Simulation summary

* Hf4Zr3In intermetallic (No. 71): r2SCAN worst-axis ρ_0λ 25.5 ×10⁻¹⁶ Ω m²
* manganese iron selenide Mn2FeSe4 (No. 12): r2SCAN worst-axis ρ_0λ 62.8 ×10⁻¹⁶ Ω m², transport spin polarisation 100 %
* strontium iron gallium phosphide SrFeGaP (No. 129): r2SCAN worst-axis ρ_0λ 163 ×10⁻¹⁶ Ω m²
* calcium lanthanum yttrium arsenide CaLa2YAs4 (No. 10): r²SCAN+rVV10 worst-axis ρ_0λ 29.8 ×10⁻¹⁶ Ω m²